orthorhombic Ga3Al2P3Sb2 [Imm2] was studied in DFT (LDA), where its conventional cell volume equals 455.4 Å³ and its number of formula units Z equals 2.

trigonal CsTlTiBr6 [P312] was studied in r²SCAN+rVV10, where its volume of the unit cell equals 355.9 Å³ and its number of formula units Z equals 1.

Within r²SCAN+rVV10, monoclinic K12Zn6OTe11 [Cm] is found to have a cell volume V (60 atoms) of 1999 Å³.

Within PET-OMAD-S (machine-learned potential), CuAu-type InGaP2 is found to have a cell volume V of 90.68 Å³ and a number of formula units Z of 1.

Within hybrid DFT (HSE06), monoclinic MgCdSnSe2S [Cm] is found to have a cell volume of 545.7 Å³ and a number of atoms in the cell of 24.

Within SevenNet-l3i5 (machine-learned potential), monoclinic Al2SeSTe [Cc] is found to have a cell volume (20 atoms) of 566.8 Å³ and a volume per atom of 28.34 Å³.

Within hybrid DFT (HSE06), monoclinic Ca2Gd3Bi3TeO13 [C2/m] is found to have a unit cell volume (Z = 4) of 1600 Å³ and a volume per atom of 18.18 Å³.

Within PET-OMAD-S (machine-learned potential), hexagonal close-packed lutecium is found to have a unit cell volume (2 atoms) of 54.09 Å³ and a volume per atom of 27.04 Å³.

hexagonal Li2AgP [P63/mmc] was studied in PET-OMat-S (machine-learned potential), where its unit cell volume equals 125.1 Å³ and its number of atoms in the cell equals 8.

Within DFT (r2SCAN), tetragonal Ni6Pt10B [I4/mmm] is found to have a unit cell volume (Z = 2) of 464.4 Å³ and a volume per atom of 13.66 Å³.

Within r²SCAN+rVV10, monoclinic GaSn3Bi [P21/m] is found to have a unit cell volume of 270.6 Å³ and a number of atoms in the cell of 10.

tetragonal ordered TlBr0.5I0.5 [P4/mmm] was studied in DFT (r2SCAN), where its volume of the unit cell (4 atoms) equals 163.1 Å³.

Within AM05, monoclinic AlB3P4 [Cm] is found to have a volume of the conventional unit cell (Z = 2) of 219.4 Å³.

Within r²SCAN+U, LaTiRuO6 [P6322] is found to have a unit cell volume of 238.9 Å³ and a number of formula units Z of 2.

Ta2W4Mo [Cm] was studied in DFT (r2SCAN), where its cell volume V equals 228.9 Å³ and its number of atoms in the cell equals 14.

Within DFT-PBEsol, rhombohedral KLiInAs [R3m] is found to have a unit cell volume (hexagonal axes) of 328.0 Å³, a number of formula units Z of 3 and a volume per atom of 27.33 Å³.

Within DFT-PBEsol, GeC3O8 [C2] is found to have a unit cell volume (24 atoms) of 213.1 Å³.

L12 TiZn3 [Pm-3m] was studied in DFT-PBEsol, where its unit cell volume equals 57.08 Å³, its number of formula units Z equals 1 and its volume per atom equals 14.27 Å³.

Within PET-OMAD-S (machine-learned potential), Cd4ZnS3Se2 [Imm2] is found to have a unit cell volume of 494.8 Å³, a number of formula units Z of 2 and a volume per atom of 24.74 Å³.

UZrB24 [R-3m] was studied in DFT (r2SCAN), where its unit cell volume (hexagonal axes) equals 615.4 Å³ and its number of atoms in the cell equals 78.

Within DFT (r2SCAN), orthorhombic TaNb6W [Amm2] is found to have a volume of the unit cell (Z = 2) of 283.0 Å³.

Within r²SCAN+rVV10, monoclinic K2Cd2O3 [P21/c] is found to have a unit cell volume of 249.9 Å³, a number of formula units Z of 2 and a volume per atom of 17.85 Å³.

Within GAM, monoclinic Sr2IrCd2 [C2/m] is found to have a volume of the unit cell of 611.1 Å³ and a number of atoms in the cell of 20.

Within DFT (r2SCAN), tetragonal Mn6Ga6AlSi5 [P4mm] is found to have a volume of the conventional unit cell (Z = 1) of 222.8 Å³.